Simulation summary

crystal	symmetry	functional	result	experiment
L12 Co₃Ti	-	DFT-r2SCAN	G 63.4 GPa; E-modulus 172 GPa; Poisson's ratio (μ) 0.36; theoretical density 8.08 g/cm^3; bulk modulus of elasticity 201 GPa; universal elastic anisotropy index 7.8	-
Ag₂BaSr₃	C2/m	DFT-r2SCAN	G 9.1 GPa; E-modulus 23.3 GPa; Poisson's ratio (μ) 0.28; theoretical density 4.03 g/cm^3; bulk modulus of elasticity 17.1 GPa; universal elastic anisotropy index 0.29	-
B₉Ba₃InO₁₈	P6₃/m	DFT-r2SCAN	G 33.4 GPa; E-modulus 85.2 GPa; Poisson's ratio (μ) 0.27; theoretical density 4.12 g/cm^3; bulk modulus of elasticity 54.0 GPa; universal elastic anisotropy index 2.1	-
Au₅Ca₆Ga	Immm	DFT-r2SCAN	G 23.5 GPa; E-modulus 61.6 GPa; Poisson's ratio (μ) 0.31; theoretical density 7.60 g/cm^3; bulk modulus of elasticity 53.8 GPa; universal elastic anisotropy index 0.12	-
cesium nitrate	R3m	r²SCAN+rVV10	G 6 GPa; E-modulus 16 GPa	-
B2 PdAl	Pm-3m	DFT-r2SCAN	G 60.1 GPa; E-modulus 161 GPa; Poisson's ratio (μ) 0.34; theoretical density 7.80 g/cm^3; bulk modulus of elasticity 172 GPa; universal elastic anisotropy index 1.6	density = 7.812 g/cm³ (cubic, phase stable above 1128 K, X-ray)
Mn3Ir	P63/mmc	DFT-r2SCAN	G 56 GPa	-
C6H22Cl4N2Sn	P-1	r²SCAN+rVV10	G 7.0 GPa; E-modulus 18.0 GPa; Poisson's ratio (μ) 0.29; theoretical density 1.77 g/cm^3; bulk modulus of elasticity 14.0 GPa; universal elastic anisotropy index 0.74	-
Mg8PtAg2	C2/m	DFT-r2SCAN	G 26.0 GPa; E-modulus 67.2 GPa; Poisson's ratio (μ) 0.29; theoretical density 4.67 g/cm^3; bulk modulus of elasticity 53.1 GPa; universal elastic anisotropy index 0.86	-
HfNb₂Ta₈	C2/m	DFT-r2SCAN	G 50.7 GPa; E-modulus 139 GPa; Poisson's ratio (μ) 0.37; theoretical density 14.9 g/cm^3; bulk modulus of elasticity 182 GPa; universal elastic anisotropy index 0.04	-
SSeTeZr	P2₁/m	r²SCAN+rVV10	G 23.7 GPa; E-modulus 59.1 GPa; Poisson's ratio (μ) 0.25; theoretical density 5.58 g/cm^3; bulk modulus of elasticity 34.4 GPa; universal elastic anisotropy index 1.8	-
Ca₃LiNi₈O₁₆	P1	DFT-r2SCAN	G 79 GPa; E-modulus 206 GPa	-
Mo₂O₆TiV	R3	r²SCAN+U	G 75.4 GPa; E-modulus 200 GPa; Poisson's ratio (μ) 0.33; theoretical density 5.69 g/cm^3; bulk modulus of elasticity 194 GPa; universal elastic anisotropy index 0.43	-
Bi₂InY	P4/mmm	r²SCAN+rVV10	G 21.1 GPa; E-modulus 55.6 GPa; Poisson's ratio (μ) 0.32; theoretical density 8.99 g/cm^3; bulk modulus of elasticity 51.0 GPa; universal elastic anisotropy index 1.8	-
Mg₂MnPd₉	P4/mmm	DFT-r2SCAN	G 45.0 GPa; E-modulus 123 GPa; Poisson's ratio (μ) 0.36; theoretical density 9.75 g/cm^3; bulk modulus of elasticity 148 GPa; universal elastic anisotropy index 1.8	-
BaNa₂O₇Pa₂	I4/mmm	DFT-r2SCAN	G 45.9 GPa; E-modulus 117 GPa; Poisson's ratio (μ) 0.28; theoretical density 6.39 g/cm^3; bulk modulus of elasticity 78.4 GPa; universal elastic anisotropy index 0.82	-